Calculated properties

At the r2SCAN+rVV10 level, AgMo6Te6 (C2/m) shows an exfoliation energy of 22.3 meV/Å^2, an energy of exfoliation of 72 meV atom⁻¹, a N(EF) of the monolayer of 0.32 per eV per atom, a monolayer WF of 4.97 eV and an overall nucleus-to-nucleus thickness of the 2D sheet of 6.40 Å.
According to r2SCAN+U+rVV10, CoSi2O5 (C2/m) has an exfoliation energy of 12.6 meV/Å^2.
According to r2SCAN+D4, Ge8Se7S (P-1) has an exfoliation energy of 26.7 meV/Å^2 and an exfoliation energy per unit area without the van der Waals term of 13.19 meV/Å^2.
According to r2SCAN+rVV10, ZrTeSe4 (P2/m) has an exfoliation energy of 18.1 meV/Å^2, an energy of exfoliation of 79 meV atom⁻¹ and a monolayer E_vac − E_VBM of 5.86 eV.
At the r2SCAN+rVV10 level, CmOI (P4/nmm) shows an exfoliation energy of 16.8 meV/Å^2, an energy of exfoliation of 45 meV atom⁻¹ and a monolayer E_vac − E_VBM of 6.53 eV.
At the r2SCAN+rVV10 level, UCCl (C2/m) shows an exfoliation energy of 16.1 meV/Å^2 and an exfoliation energy per unit area without the van der Waals term of 1.66 meV/Å^2.
At the r2SCAN+U+rVV10 level, TiBr3 (P-1) shows an exfoliation energy of 12.5 meV/Å^2, an energy of exfoliation of 58 meV atom⁻¹, a monolayer E_vac − E_VBM of 6.44 eV and a monolayer EA of 4.78 eV.
At the r2SCAN+rVV10 level, GaCr14Te28 (P-3) shows an exfoliation energy of 30.3 meV/Å^2 and an exfoliation energy per unit area without the van der Waals term of 12.2 meV/Å^2.
At the r2SCAN+rVV10 level, BaSrAu (C2/m) shows an exfoliation energy of 31.1 meV/Å^2, an energy of exfoliation of 190 meV atom⁻¹, a N(EF) of the monolayer of 0.56 per eV per atom, a monolayer WF of 2.82 eV and an overall nucleus-to-nucleus thickness of the 2D sheet of 3.52 Å.
According to r2SCAN+rVV10, PaOSCl (R3m) has an exfoliation energy of 16.0 meV/Å^2, an energy of exfoliation of 50 meV atom⁻¹ and a work function difference ΔΦ between the two faces of the monolayer of 0.09 eV.
According to optB86b-vdW, ScIn2Se4 (R-3m) has an exfoliation energy of 23.0 meV/Å^2.
At the r2SCAN+rVV10 level, CuSI (C2/m) shows an exfoliation energy of 15.0 meV/Å^2, an energy of exfoliation of 41 meV atom⁻¹, a N(EF) of the monolayer of 0.38 per eV per atom, a monolayer WF of 5.58 eV and an overall nucleus-to-nucleus thickness of the 2D sheet of 6.09 Å.